DFT results

compound  symmetry  theory  average Drude plasma frequency [eV]
Cu2GaZn3  P-3m1  r²SCAN, from the Fermi surface  7.81